FePS [P2_1/c, No. 14] / r²SCAN / net magnetic moment per formula unit: 0.00 μB
CaSc2Pt3 [P4/mmm] / r²SCAN / net moment: 0.00 μB per formula unit
PtTe3 [R-3m] / r2SCAN+rVV10 / total magnetic moment per formula unit: 0.00 μB
iron(II) molybdate (FeMoO4) [Cc, No. 9] / r2SCAN+U / total magnetic moment: 0.00 μB/formula unit
Cu2CdSnTe4 [I-4, No. 82] / r²SCAN / total magnetic moment per formula unit: 0.00 μB
rhombohedral nickel trifluoride [R-3c, No. 167] / HISS / net moment: 1.0 μB/formula unit
HgPt2S3 [P-3m1, No. 164] / r²SCAN / total spin moment: 0.00 μB per formula unit
MnCo2O4 [I41/amd] / LDA / total magnetic moment: 0.00 μB/formula unit
chalcopyrite copper aluminum ditelluride / HSEsol / total spin moment per formula unit: 0.00 μB
Pr3Cu4Si4 [Immm, No. 71] / r²SCAN (remark: 4f moments left out) / net magnetic moment: 0.00 μB/formula unit
BaAuP [P6_3/mmc, No. 194] / r²SCAN / magnetic moment: 0.00 μB per formula unit
Li2CuSiO4 [I-42m, No. 121] / r²SCAN / total spin moment: 0.00 μB per formula unit